First-principles data

cubic trihafnium tetranitride in #220 by r2SCAN+D4 -> unit cell volume (28 atoms) 299.6 Å³
ordered ZnSe<sub>0.5</sub>Te<sub>0.5</sub> in #156 by DFT-PBEsol -> unit cell volume 100.2 Å³, number of atoms in the cell 4
Ti3Zn2Al in P2/m by hybrid DFT (HSE06) -> unit cell volume (6 atoms) 93.75 Å³, volume per atom 15.63 Å³
Ca2Ti3PbO10 in P-1 by MACE-MPA-0+D3(BJ) (machine-learned potential) -> unit cell volume 211.4 Å³, number of atoms in the cell 16
BaY2MnS5 in I4/mcm by DFT (r2SCAN) -> unit cell volume (36 atoms) 813.6 Å³
CuPuO<sub>2</sub>(OH)<sub>4</sub>·2H<sub>2</sub>O in #1 by r2SCAN+rVV10 -> unit cell volume 149.6 Å³, number of atoms in the cell 18
hafnium(IV) silicate in #119 by SevenNet-0+D3(BJ) (machine-learned potential) -> unit cell volume (12 atoms) 137.8 Å³
MnFeCo3Ni3 in Cmmm by SevenNet-l3i5 (machine-learned potential) -> unit cell volume (Z = 4) 349.8 Å³
Ra<sub>2</sub>LaBiO<sub>6</sub> in #148 by DFT (r2SCAN) -> unit cell volume (hexagonal axes, 30 atoms) 528.3 Å³
delta-tungsten mononitride by DFT (LDA) -> unit cell volume 19.68 Å³, number of atoms in the cell 2
Si<sub>2</sub>C<sub>3</sub>H<sub>6</sub>Cl<sub>4</sub> in #2 by r2SCAN+rVV10 -> unit cell volume (30 atoms) 460.5 Å³, volume per atom 15.35 Å³
Hf<sub>2</sub>Ti<sub>2</sub>N<sub>4</sub>SO in #38 by HISS+SOC -> unit cell volume 333.7 Å³, number of atoms in the cell 20, volume per atom 16.68 Å³
In<sub>3</sub>GaP<sub>2</sub>As<sub>2</sub> in #38 by DFT (r2SCAN) -> unit cell volume 410.2 Å³, number of formula units Z 2, volume per atom 25.64 Å³
Sr<sub>2</sub>CaIn<sub>2</sub>Sb<sub>4</sub> in #12 by r2SCAN+rVV10 -> unit cell volume (18 atoms) 575.8 Å³, volume per atom 31.99 Å³
TiCO<sub>3</sub> in #167 by r2SCAN+U+rVV10 -> unit cell volume (hexagonal axes, Z = 6) 309.0 Å³, volume per atom 10.30 Å³
CrAl<sub>4</sub> in #87 by hybrid DFT (HSE06) -> unit cell volume (10 atoms) 143.2 Å³
YPtSiGe in Amm2 by MACE-MPA-0 (machine-learned potential) -> unit cell volume 616.5 Å³, number of formula units Z 8, volume per atom 19.26 Å³
GeMgSeTe in #123 by PET-OMAD-S (machine-learned potential) -> unit cell volume (Z = 1) 93.18 Å³, volume per atom 23.30 Å³
CoCu3 in Pm-3m by EAM (force field) -> unit cell volume (Z = 1) 46.56 Å³
AgSc<sub>3</sub>As<sub>2</sub>Se<sub>2</sub> in #115 by rMS-RPBEl -> unit cell volume 230.0 Å³, number of formula units Z 1
Sc2AuIn in P4/mmm by r2SCAN+SOC -> unit cell volume (4 atoms) 83.55 Å³
Mg<sub>2</sub>GeS<sub>4</sub> in #227 by HSEsol -> unit cell volume 1066 Å³, number of formula units Z 8
rhombohedral caesium lead fluoride by DFT-PBE -> unit cell volume (hexagonal axes, Z = 6) 698.7 Å³, volume per atom 23.29 Å³
Zr<sub>3</sub>SSe<sub>3</sub>Te<sub>2</sub> in #156 by r2SCAN+D3(BJ) -> unit cell volume 241.2 Å³, number of atoms in the cell 9